Mo5W4 (space group #164); r2SCAN+SOC; unit cell volume (9 atoms): 141.8 Å³; volume per atom: 15.75 Å³
Ga2SSeTe (space group #8); PBEsol; cell volume V (Z = 2): 256.6 Å³
ScSiO (space group #166); LDA; cell volume (hexagonal axes, Z = 6): 251.1 Å³
NaTlHg2F6 (space group #146); r2SCAN+rVV10; cell volume V (hexagonal axes, Z = 3): 426.6 Å³